Simulation summary

PBE predicts that GdAlO3 (gadolinium aluminate) [Pm-3m, no. 221] has a cell volume (Z = 1) of 52.19 Å³.
AM05 gives CsH2PO4 (cesium dihydrogen phosphate) [P21/m, no. 11] a cell volume of 241.9 Å³, a number of atoms in the cell of 16 and a volume per atom of 15.12 Å³.
r2SCAN gives Li2N3Na3Ni3 [P-62m, no. 189] a cell volume (11 atoms) of 154.9 Å³.
r2SCAN predicts that Gd2S3-type Y2O3 [Pnma] has a cell volume of 256.0 Å³ and a number of formula units Z of 4.